| Compound | Symmetry | Method | Result | observed |
|---|---|---|---|---|
| trigonal ordered Ga0.75Al0.25P | #156 | DFT (PBEsol) | Debye temperature derived from elastic moduli 446.1 K | - |
| hexagonal VTa2N3 | #189 | DFT (r2SCAN) | lowest q = 0 optical phonon frequency ν_opt (minus sign if imaginary) 189.6 cm^-1; e-ph resistivity at 300 K (I ∥ ab) 20.11 μΩ·cm; phonon resistivity ρ_ph parallel to c at T = 300 K 23.21 μΩ·cm; electron mean free path at 300 K 16.13 nm | - |
| orthorhombic CdAuCa | #62 | r2SCAN, from the optical spectrum | ω_p,intra 4.50 eV | - |
| BaBi2O4 | C2/m | DFT (r2SCAN) | DOS effective mass of electrons m_de 2.01 m₀; m*_e along the lightest axis 0.95 m₀; heaviest principal electron mass 16.14 m₀; energy separation to the next conduction band at the CBM 0.48 eV; hole DOS mass 3.85 m₀; smallest principal effective mass of holes 1.01 m₀ | - |
| cubic KI | #225 | DFT (LDA) | incompressibility 16 GPa | bulk modulus 11.7 GPa (NaCl structure, 298 K, adiabatic) |
| cubic perovskite CaSnO3 | Pm-3m | hybrid DFT (HSE06) | calculated minimum vertical band gap 4.038 eV | - |
| MnPdF6 | Fm-3m | r2SCAN+U | energy relative to competing phases 36 meV per atom | - |
| tetragonal Ga2GeTe | #122 | r2SCAN+rVV10 | volumetric mass density 5.38 g/cm³; energy relative to competing phases -16 meV per atom; cohesive energy per atom 3.37 eV/atom | - |